First-principles data

At the HSE06@PBE level, a sheet of B2O3 (R-3c) (3 layers) shows a valence band maximum below the vacuum level of 8.71 eV.
At the DFT-PBEsol level, WMoC (I-4m2) shows a DOS within ~0.2 eV of E_F of 0.403 states/eV per atom, a G_VRH of 190.3 GPa, an E_VRH of 475.8 GPa, an elastic tensor component C11 of 712.4 GPa, an elastic tensor component C12 of 113.5 GPa and an elastic tensor component C13 of 175.5 GPa.